Formula	Symmetry	Theory	Intermediate principal plasma energy normalized to the largest	Solar-weighted absorptance of a planar surface [%]	Visible light transmittance of a film 200 nm thick [%]	LSPR quality factor −ε′/ε″ (λ = 555 nm)	Optical reflectivity at a wavelength of 555 nm [%]	Reflectivity difference ΔR between polarisations at λ = 555 nm [points]
HfPd<sub>6</sub>Ti	#194	r2SCAN	0.73	42	0.00	0.00	61	3